When ordered ZnSe₀.₂₅S₀.₇₅ (space group P-43m) is calculated with HSE06 (remark: doubtful: it includes the strain energy of another functional's geometry), the enthalpy of mixing ΔH_mix from the F-43m end members ZnS and ZnSe is 7.156 meV atom⁻¹.